DFT results

Formula, Symmetry, Case, Functional, Remark, Result, expt.
α-OsP4, -, -, HSE06, -, computed electronic band gap 1.27 eV, "band gap = 0.4 eV (r, CdP4 type, powder, 300 to 500 K, thermal gap, twice the resistivity activation energy, resistivity vs temperature)"
Cu2MgSiSeS3, "Cm, monoclinic", "(111) surface plane, top layer S, then Si, S and Cu, from the bulk band edges", r²SCAN, -, surface ionization potential (IP) 5.43 eV, -
La2PtGa5, "Cmcm, orthorhombic", -, r²SCAN, -, imaginary part of the interband dielectric function at 0.5 eV 42; imaginary part of the interband dielectric function at 0.75 eV 38; imaginary part of the interband dielectric function at 1 eV 34; imaginary part of the interband dielectric function at 1.25 eV 32; imaginary part of the interband dielectric function at 1.5 eV 33; imaginary part of the interband dielectric function at 2 eV 28, -
wolframite-type ScTaO4, -, "substitutional Zr on the Sc site (Zr_Sc), growth conditions giving the lowest defect formation energy", r2SCAN with HSE06 band edges, -, "E_f(q = +1, E_F = E_VBM) -4.30 eV; E_f(q = 0, E_F = E_VBM) 0.77 eV; E_f(q = -1, E_F = E_VBM) 6.38 eV", -
Fe4PdPt3, "C222, orthorhombic", -, r²SCAN, -, density of states N(E) averaged over approximately E_F ± 0.4 eV 0.701 states/eV per atom; spin polarization near the Fermi level -63.04 %; maximum zone-centre phonon frequency ω_max of the modelled cell 226.0 cm-1; maximum atom-resolved spin moment 3.278 Bohr magnetons; excess enthalpy over a mechanical mixture of I41/amd FePt and I41/amd FePd -10.38 meV/atom, -
parkerite-type Rh3Bi2S2, -, -, r²SCAN, -, 46 component of the elastic stiffness tensor in Voigt notation -7.9 GPa, -
WOsB4, P-6m2, -, r²SCAN, -, net spin moment 0.00 Bohr magnetons per atom, -
Co3InSnS2, R-3m, -, r2SCAN+SOC, "The undoped crystal's own electrons and holes change the coefficient by 10 μV/K or more up to 10¹⁹ per cm³ at 300 K, up to 10²⁰ at 600 K and up to 10²¹ at 900 K, and the second set's often at heavier doping and lower temperature too. Those values hang on the gap, and on giving electrons and holes the same relaxation time. r2SCAN usually makes a gap too narrow. HSE06 gives these bands a gap of 0.62 eV", intrinsic conductivity normalised by the relaxation time τ at 300 K 0.080 ×10¹⁸ per Ω m s; intrinsic conductivity normalised by the relaxation time τ at 600 K 2.2 ×10¹⁸ per Ω m s; intrinsic conductivity normalised by the relaxation time τ at 900 K 7.2 ×10¹⁸ per Ω m s, -
BaMgAu2, "Pnma, orthorhombic", -, r²SCAN, -, nearest-neighbour bond length d(Mg–Au) 2.72 angstrom; nearest-neighbour bond length d(Ba–Au) 3.38 angstrom, -
SrAlGeF, "P4/nmm, tetragonal", -, r²SCAN, -, one-dimensional r.m.s. amplitude of vibration of strontium atoms at 0 K 0.043 angstrom; one-dimensional r.m.s. amplitude of vibration of aluminum atoms at 0 K 0.053 angstrom; one-dimensional r.m.s. amplitude of vibration of germanium atoms at 0 K 0.043 angstrom; one-dimensional r.m.s. amplitude of vibration of fluorine atoms at 0 K 0.063 angstrom, -
Ta9VO25, "I-4, tetragonal", -, HSE06, -, computed electronic band gap 4.07 eV, -
YAu3, "Pmmn, orthorhombic", -, BEEF-vdW, -, formation energy -0.72 eV/atom, -
NH4BF4, "Pnma, orthorhombic", -, r2SCAN+rVV10, -, energy above the hull (EAH) 0.0 meV/atom; cohesive energy of the solid 4.31 eV/atom; mass density 2.06 g cm⁻³, density = 1.851 g/cm³ (orthorhombic)
NaPd2AuSi2, "Imma, orthorhombic", (121) surface plane, r²SCAN, -, E_surf 0.89 J/m^2, -
CuAl2O4, Fd-3m, "W substituting for Al, 1 in 16", r2SCAN+D3(BJ)-ATM, -, density of states N(E) averaged over approximately E_F ± 0.4 eV 0.246 states/eV per atom; spin polarization near the Fermi level -97.33 %; net spin magnetisation per cell 5 Bohr magnetons; maximum atom-resolved spin moment 0.502 Bohr magnetons, -
Sm3RuO7, "Amm2, orthorhombic", 99Ru Mössbauer spectrum, r²SCAN, -, isomer shift (IS) at the Ru site relative to Ru metal 0.05 mm/s; Ru quadrupole coupling constant 0.58 mm/s; ruthenium electric field gradient (V_zz) 7.47 ×10²¹ V/m²; asymmetry parameter η of the Ru EFG tensor 0.02, -
ScAl, "Pbam, orthorhombic", -, r²SCAN, -, modulus of elasticity in shear 47.1 GPa; modulus of elasticity 118 GPa; Poisson's ratio (μ) 0.25; mass density 3.08 g cm⁻³; hydrostatic bulk modulus 80.1 GPa; elastic anisotropy index Aᵁ 1.7, -
ferroelectric orthorhombic ZrO2, -, electrons in the conduction band, r2SCAN+SOC, -, Seebeck coefficient α for a doping density of 1e+18/cm³ at 300 K -746 uV/K; Seebeck coefficient α for a doping density of 1e+19/cm³ at 300 K -548 uV/K; Seebeck coefficient α for a doping density of 1e+20/cm³ at 300 K -351 uV/K; Seebeck coefficient α for a doping density of 1e+21/cm³ at 300 K -165 uV/K, -
Li8SiO6, "P63cm, hexagonal", -, r²SCAN, -, mean Li Bader volume 2.9 Å³; mean Si Bader volume 2.8 Å³; mean O Bader volume 17.8 Å³, -
orthorhombic MnNiGe, -, "(100) surface plane, top layer Mn, then Ni", r²SCAN, -, μ_loc (topmost Mn atoms) 3.62 Bohr magnetons, -
ordered CGe0.5Si4.5, "P3m1, trigonal", -, GFN1-xTB (tight binding), -, lowest optical-branch frequency at the BZ center (negative for an imaginary mode) 55.08 cm-1, -
Rb3TlTe4, Immm, -, r2SCAN+rVV10 shifted to the HSE06 gap, -, computed onset–gap separation (E_onset − E_gap) 0.27 eV; ideal PCE at 0.5 μm absorber thickness (direct transitions only) 14.0 %, -
LaMnSbO6, "P312, trigonal", -, r2SCAN+U, -, net spin moment 0.00 Bohr magnetons per atom, -
Tl4Si5O12, "C2/c, monoclinic", -, r²SCAN, -, computed min. direct gap 3.58 eV; computed SOC-corrected band gap 3.44 eV, -
Ag3AsO3, "R3c, rhombohedral", -, WC, -, directionally averaged hole effective mass (harmonic mean) 1.311 m0, -
Ni15CuSb4, "P4/mmm, tetragonal", -, r²SCAN, -, formation energy -0.07 eV/atom, -
ordered SrTa0.5Nb0.5O3, "P4/mmm, tetragonal", -, OFR2, -, density of states N(E) averaged over approximately E_F ± 0.4 eV 0.231 states/eV per atom, -
YCrWO6, "Pna21, orthorhombic", -, HSE06, -, computed min. direct gap 3.70 eV, -
Mo3Fe8Ir, "P3m1, trigonal", -, r²SCAN, -, formation energy 0.10 eV/atom, -
Pt(100) deposited on HfSi(001), -, -, r2SCAN+rVV10, -, separation work 5.29 J/m^2; minimum interfacial distance 2.28 angstrom; contact potential across the interface 1.98 eV, -
Sr3Ge2N2, "P21/m, monoclinic", -, r²SCAN, -, modulus of elasticity in shear 33.1 GPa; modulus of elasticity 82.7 GPa; Poisson's ratio (μ) 0.25; mass density 4.63 g cm⁻³; hydrostatic bulk modulus 54.8 GPa; elastic anisotropy index Aᵁ 0.31, -
AlRhO3, P63/mmc, -, r²SCAN, -, B_0 242 GPa, -